Simulation summary

r2SCAN+rVV10 gives K3LaP2S8 (P21/c) an energy above hull of 0.0 meV/atom, a cohesive energy of 4.05 eV/atom and a density of 2.62 g/cm³.
r2SCAN+rVV10 predicts that Cs2CoPd2Se4 (Fmmm) has an energy above hull of 30 meV/atom, a cohesive energy of 3.71 eV/atom and a density of 5.64 g/cm³.
r2SCAN+rVV10 predicts that Cs2NaLuAs2 (Ibam) has an energy above hull of 0.0 meV/atom, a cohesive energy of 3.19 eV/atom and a density of 4.99 g/cm³.
r2SCAN+rVV10 gives C3H9SBr (P21/m) an energy above hull of 6 meV/atom, a cohesive energy of 3.70 eV/atom and a density of 1.81 g/cm³.
r2SCAN predicts that Hf3O3N2 (Cmcm) has an energy above hull of 25 meV/atom, a cohesive energy of 7.61 eV/atom, a density of 9.10 g/cm³ and a formation energy with spin-orbit coupling of -2.958 eV/atom.
r2SCAN gives Ba4Ru3O10 (Cmce) an energy above hull of 0.0 meV/atom, a cohesive energy of 5.43 eV/atom and a density of 6.69 g/cm³.
r2SCAN predicts that In3HfF9 (Cc) has an energy above hull of 68 meV/atom, a cohesive energy of 4.60 eV/atom, a density of 4.67 g/cm³ and a formation energy with spin-orbit coupling of -2.940 eV/atom.
r2SCAN gives Nb9O21(PO4) (I-4) an energy above hull of 0.0 meV/atom, a cohesive energy of 6.64 eV/atom and a density of 4.48 g/cm³.
r2SCAN+U gives Li5VO4 (P-1) an energy above hull of 29 meV/atom and a density of 3.01 g/cm³.
r2SCAN predicts that Tl2Ca4O6(CO3) (Imm2) has an energy above hull of 6 meV/atom, a cohesive energy of 5.07 eV/atom, a density of 5.73 g/cm³ and a formation energy with spin-orbit coupling of -2.209 eV/atom.
r2SCAN+rVV10 predicts that CaPdCl6 (P-31c) has an energy above hull of 0.0 meV/atom, a cohesive energy of 3.23 eV/atom and a density of 2.88 g/cm³.
r2SCAN predicts that Rb2KAsF6 (Fm-3m) has an energy above hull of 76 meV/atom, a cohesive energy of 3.71 eV/atom and a density of 3.54 g/cm³.
r2SCAN+U predicts that Na4Ni(P2O7)F2 (Imma) has an energy above hull of 0.0 meV/atom and a density of 2.95 g/cm³.
r2SCAN gives LaHoS3 (P21/m) (remark: 4f levels left out) an energy above hull of 0.0 meV/atom and a density of 5.61 g/cm³.
r2SCAN+U predicts that Cs2RbCrOF5 (Fmm2) has an energy above hull of 73 meV/atom and a density of 4.47 g/cm³.
r2SCAN+U predicts that Ba2ZrWO6 (I4/mmm) has an energy above hull of 32 meV/atom and a density of 7.51 g/cm³.